Calculated properties

PET-OMAD-S+D3(BJ) (machine-learned potential) predicts that trigonal silver aluminum disulfide (AgAlS2) [No. 156] has a cell volume V (Z = 1) of 69.05 Å³.
LAK gives tetragonal Ta6OsRu intermetallic [No. 123] a cell volume V of 140.5 Å³, a number of atoms in the cell of 8 and a volume per atom of 17.56 Å³.
PBE+D3(BJ) gives trigonal SSeZr [No. 156] a cell volume V of 69.23 Å³ and a number of atoms in the cell of 3.
r2SCAN gives monoclinic Ca2Ir2GaAl3 intermetallic [No. 8] a cell volume V of 318.9 Å³, a number of formula units Z of 2 and a volume per atom of 19.93 Å³.